{"compound": "amorphous C48Si27H15N10 at 2.221 g/cm³", "method": "r²SCAN+rVV10", "remark": "a learned potential made the glass", "Cahill-Pohl minimum thermal conductivity at 300 K [W/(m K)]": 1.5, "Cahill-Pohl minimum thermal conductivity at high temperature [W/(m K)]": 2.2, "longitudinal speed of sound [km/s]": 9.07, "transverse speed of sound [km/s]": 5.29}
{"compound": "amorphous Al62Si30Ba8 oxynitride with 34% N", "method": "r²SCAN+rVV10", "remark": "a learned potential made the glass", "Cahill-Pohl minimum thermal conductivity at 300 K [W/(m K)]": 1.3, "Cahill-Pohl minimum thermal conductivity at high temperature [W/(m K)]": 1.6, "longitudinal speed of sound [km/s]": 7.22, "transverse speed of sound [km/s]": 4.12}
{"compound": "amorphous Ge36Si27Te37", "method": "r²SCAN+rVV10", "remark": "a learned potential made the glass; its conductivities tend to be high", "Cahill-Pohl minimum thermal conductivity at 300 K [W/(m K)]": 0.41, "Cahill-Pohl minimum thermal conductivity at high temperature [W/(m K)]": 0.43, "longitudinal speed of sound [km/s]": 3.32, "transverse speed of sound [km/s]": 1.89}
{"compound": "a-In0.41Sn0.23Zn0.22W0.14O1.72", "method": "r²SCAN+rVV10", "remark": "a learned potential made the glass", "Cahill-Pohl minimum thermal conductivity at 300 K [W/(m K)]": 0.86, "Cahill-Pohl minimum thermal conductivity at high temperature [W/(m K)]": 0.94, "longitudinal speed of sound [km/s]": 4.60, "transverse speed of sound [km/s]": 2.36}
{"compound": "a-C0.6H0.23Si0.09O0.08 (ρ = 2.259 g/cm³)", "method": "r²SCAN+rVV10", "remark": "a learned potential made the glass", "Cahill-Pohl minimum thermal conductivity at 300 K [W/(m K)]": 1.8, "Cahill-Pohl minimum thermal conductivity at high temperature [W/(m K)]": 2.8, "longitudinal speed of sound [km/s]": 9.77, "transverse speed of sound [km/s]": 5.55}
{"compound": "a-Si0.62Al0.31B0.07O1.81", "method": "r²SCAN+rVV10", "remark": "a learned potential made the glass", "Cahill-Pohl minimum thermal conductivity at 300 K [W/(m K)]": 1.1, "Cahill-Pohl minimum thermal conductivity at high temperature [W/(m K)]": 1.2, "longitudinal speed of sound [km/s]": 5.92, "transverse speed of sound [km/s]": 3.54}
{"compound": "amorphous Si49Te51", "method": "r²SCAN+rVV10", "remark": "a learned potential made the glass; its conductivities tend to be high", "Cahill-Pohl minimum thermal conductivity at 300 K [W/(m K)]": 0.33, "Cahill-Pohl minimum thermal conductivity at high temperature [W/(m K)]": 0.33, "longitudinal speed of sound [km/s]": 2.85, "transverse speed of sound [km/s]": 1.61}
{"compound": "a-Hf0.38Ba0.37Zr0.25O1.63", "method": "r²SCAN+rVV10", "remark": "a learned potential made the glass", "Cahill-Pohl minimum thermal conductivity at 300 K [W/(m K)]": 0.68, "Cahill-Pohl minimum thermal conductivity at high temperature [W/(m K)]": 0.72, "longitudinal speed of sound [km/s]": 4.09, "transverse speed of sound [km/s]": 2.09}